Simulation summary

formula & space group & functional & net magnetic moment μ [μB per atom] \\
\hline
orthorhombic FeGeNb & Amm2 & DFT (r2SCAN) & 0.0 \\